TiTa2Mn3 in No. 123 by r²SCAN => cell volume V (6 atoms) 82.80 Å³